First-principles data

Cr2PdSe12Ta4 (C2/m, No. 12) was studied in r²SCAN+rVV10, where its cell volume V equals 845.1 Å³, its number of atoms in the cell equals 38 and its volume per atom equals 22.24 Å³. Within LDA, AgAuIn4 (P4/mmm, No. 123) is found to have a unit cell volume (6 atoms) of 134.7 Å³. AgAlPbSe4 (I-4, No. 82) was studied in HSE06, where its cell volume V equals 399.7 Å³ and its number of atoms in the cell equals 14. Hf2InMo (Cmmm, No. 65) was studied in HSE06, where its unit-cell volume (8 atoms) equals 160.5 Å³ and its volume per atom equals 20.06 Å³.